DFT results

## orthorhombic OsOF5 (Pna21, no. 33)
r²SCAN+rVV10 results
Curie temperature: 3.7 K
mean field temperature: 5.2 K
Curie Weiss temperature: 5.2 K
magnon bandwidth: 4.5 meV
spin wave stiffness: 9.1 meV Å²
exchange stiffness: 0.04 pJ/m

## rhombohedral AuRbBr2 (R-3m, no. 166)
r²SCAN+rVV10 results
electrons per atom (filled shells, Rb 4p): 6.0
band centre from the valence band top (filled shells, Rb 4p): -9.54 eV
electrons per atom (filled shells, Au 5d): 9.7
band centre from the valence band top (filled shells, Au 5d): -1.46 eV
electrons per atom (filled shells, Br 4p): 5.6
band centre from the valence band top (filled shells, Br 4p): -1.75 eV

## monoclinic CuPr2Si (P21/m, no. 11), (20-1) face
r²SCAN results
work function: 2.60 eV

## monoclinic NbPdCa2O6 (P21/m, no. 11)
r²SCAN results
highest phonon frequency: 811 cm-1
mean phonon frequency: 330 cm-1
Debye temperature of the mean phonon frequency: 633 K
widest phonon gap: 28 cm-1
zero point energy: 61.4 meV/atom
isochoric specific heat at 298 K: 0.528 J/(g K)

## hexagonal PbAgSm (P63mc, no. 186), p-type conduction
HSE results
highest power factor over relaxation time (300 K): 0.22 ×10¹⁰ W/(m K² s)
highest power factor over relaxation time (600 K): 1.4 ×10¹⁰ W/(m K² s)
highest power factor over relaxation time (900 K): 3.9 ×10¹⁰ W/(m K² s)

## orthorhombic AuLaTe2 (Pbcm, no. 57)
r²SCAN+rVV10 and r²SCAN results
strongest infrared line: 123 cm-1
strongest infrared line's intensity: 218 km/mol
total infrared intensity: 738 km/mol
highest polar longitudinal frequency: 164 cm-1

## orthorhombic Ag5PTe2S4 (Amm2, no. 38)
r²SCAN + spin-orbit coupling results
remark: The undoped crystal's own electrons and holes change the coefficient by 10 μV/K or more up to 10²⁰ per cm³ at 300 K, up to 10²¹ at 600 K and up to 10²¹ at 900 K, and the second set's often at heavier doping and lower temperature too. Those values, of which some even have their sign reversed, hang on the overlap, and on giving electrons and holes the same relaxation time. r2SCAN can close a real gap. HSE06 gives these bands a gap of 0.16 eV
undoped conductivity over relaxation time (a, 300 K): 0.63 ×10¹⁸ per Ω m s
undoped conductivity over relaxation time (a, 600 K): 1.4 ×10¹⁸ per Ω m s
undoped conductivity over relaxation time (a, 900 K): 2.5 ×10¹⁸ per Ω m s
undoped conductivity over relaxation time (b, 300 K): 2.0 ×10¹⁸ per Ω m s
undoped conductivity over relaxation time (b, 600 K): 3.8 ×10¹⁸ per Ω m s
undoped conductivity over relaxation time (b, 900 K): 5.8 ×10¹⁸ per Ω m s

## monoclinic CaTiVP3O12 (Cc, no. 9)
r²SCAN+U results
effective density of valence states at 300 K: 5.1e+20 per cm³
distance to the next valence band of its spin: 0.00 eV
distance to the valence top of the other spin: 1.69 eV

## CaMnAl2O6 (P21/c)
r²SCAN+U results
net magnetic moment: 0.00 μB/atom

## orthorhombic RhTa3 (Cmcm, no. 63)
DFT-LDA results
density of states within about 0.2 eV of the Fermi level: 0.805 states/eV per atom

## rhombohedral MnSrTl2Cl6 (R-3, no. 148)
r²SCAN+U+rVV10 results
field gradient Vzz (Mn): 0.30 ×10²¹ V/m²
field gradient's asymmetry (Mn): 0.00
quadrupole coupling size (Mn): 2.38 MHz
highest NQR line (Mn): 0.714 MHz
field gradient Vzz (Cl): 4.82 ×10²¹ V/m²
field gradient's asymmetry (Cl): 0.09

## Ca2VN3 (C2/c)
r²SCAN results
rms displacement at 298 K (N, a): 0.100 Å
rms displacement at 298 K (N, b): 0.089 Å
rms displacement at 298 K (N, c): 0.084 Å